We ran r2SCAN meta-GGA on orthorhombic ZrTiGe₂O₈ (100) [Cmm2] (9.6 Å thick) and found that its surface energy is 1.13 J/m².
We ran r²SCAN+rVV10 on the (001) surface of BeSnP2 [I-42d] and found that its surface energy is 1.21 J/m².
We ran r²SCAN+rVV10 on rhombohedral Pb₄SnSe₅ (101̄7) [R3̄m] and found that its surface energy is 0.37 J/m².
When monoclinic MoTe₂O₇ (011) [P2₁/c] is calculated with r2SCAN meta-GGA, the surface energy is 0.38 J/m².
When orthorhombic CsRbZn₂MnTe₄ (100) [Ima2] is calculated with r²SCAN+rVV10 (remark: may be polar), the surface energy is 0.75 J/m².
When the (101) surface of Pt2B [Pnnm] is calculated with r2SCAN meta-GGA, the surface energy is 1.66 J/m².
When rhombohedral CsLiTlBi (112̄0) [R3m] (7.3 Å thick) is calculated with PET-MAD-S 1.6 (machine-learned potential), the surface energy is 0.34 J/m².
We ran r²SCAN+rVV10 on monoclinic Zn₂Sn₂Sb₃P (001) [C2] (top layer a half-occupied layer of Sb, then Zn) and found that its surface energy is 0.66 J/m².
We ran DFT (PBEsol) on trigonal GdLa₂O₃ (101̄0) [P3̄m1] (9.2 Å thick) and found that its surface energy is 1.31 J/m².
We ran HSE12s on monoclinic MgTi₅N₆ (010) [C2/m] (8.9 Å thick) (remark: doubtful: it includes the strain energy of another functional's geometry) and found that its surface energy is 3.49 J/m².
When the (101̄6) face of hexagonal BAs (boron monoarsenide) [P6₃mc] is calculated with r2SCAN meta-GGA, the surface energy is 1.65 J/m².
We ran r²SCAN+U on rhombohedral SrNi₄O₈ (011̄5) [R3̄m] and found that its surface energy is 0.87 J/m².
When tetragonal BaRh₂P₂ (101) [I4/mmm] (top layer P, then Rh) is calculated with r2SCAN meta-GGA, the surface energy is 0.91 J/m².
We ran r2SCAN meta-GGA on hexagonal VRuSi (112̄0) [P6₃/mmc] (remark: perhaps lowered by a distortion) and found that its surface energy is 1.99 J/m².
We ran r2SCAN meta-GGA on monoclinic MgAg₂Cd₂ (001) [C2/m] and found that its surface energy is 0.93 J/m².
When cubic In₃SiS₄ (310) [I4̄3m] is calculated with r2SCAN meta-GGA (remark: perhaps lowered by a distortion), the surface energy is 0.04 J/m².
We ran r2SCAN meta-GGA on the (010) face of orthorhombic LiAlSe₂ (lithium aluminum diselenide) [Pna2₁] and found that its surface energy is 0.50 J/m².
We ran HSE06 hybrid DFT on tetragonal Sc₅CuZn₄ (110) [P4/mmm] (9.3 Å thick) (remark: doubtful: it includes the strain energy of another functional's geometry) and found that its surface energy is 1.45 J/m².
When monoclinic Ba₈AuIn₂ (001) [C2/m] (7.6 Å thick) is calculated with r2SCAN meta-GGA, the surface energy is 0.48 J/m².
We ran r2SCAN meta-GGA on monoclinic NaAg₂Mg₂Ga₃S₈ (101̄) [P2] and found that its surface energy is 0.52 J/m².
When hexagonal Zr₂Ni₃Si (101̄1) [P6₃/mmc] (spin polarisation off) is calculated with r2SCAN meta-GGA, the surface energy is 2.16 J/m².
When the (102) face of orthorhombic Rb₂FeO₄ (rubidium ferrate(VI)) [Pnma] is calculated with r2SCAN meta-GGA, the surface energy is 0.28 J/m².
We ran r2SCAN meta-GGA on orthorhombic CuCdAlTe₃ (001) [C222] (remark: may be polar) and found that its surface energy is 0.74 J/m².
We ran r2SCAN meta-GGA on orthorhombic Y₆Ru₅Ag (001) [Immm] (21.5 Å thick) and found that its surface energy is 1.73 J/m².
We ran HISS+SOC on trigonal InGa₃P₃Sb (112̄0) [P3m1] (10.1 Å thick) (remark: doubtful: it includes the strain energy of another functional's geometry) and found that its surface energy is 0.56 J/m².
When orthorhombic TiRhSi (100) [Pnma] (top layer Ti, then Rh) is calculated with r2SCAN meta-GGA, the surface energy is 2.52 J/m².
When the (101) surface of V5O6 [P-1] is calculated with r2SCAN meta-GGA, the surface energy is 1.69 J/m².
We ran r2SCAN meta-GGA on tetragonal GdCu₂Si₂ (001) [I4/mmm] (top layer a half-occupied layer of Gd, then Si) and found that its surface energy is 1.94 J/m².
When rhombohedral ScZrP₂ (112̄0) [R3̄m] (5.5 Å thick) is calculated with PET-OMAD-S (machine-learned potential), the surface energy is 1.80 J/m².
When tetragonal NbTc₂ (105) [I4/mmm] is calculated with r2SCAN meta-GGA, the surface energy is 2.73 J/m².
When half-Heusler TiRhSb (110) (8.6 Å thick) is calculated with BEEF-vdW, the surface energy is 1.51 J/m².
We ran DFT (PBEsol) on orthorhombic Mg₂LaY₂ (001) [Cmcm] (5.5 Å thick) and found that its surface energy is 0.92 J/m².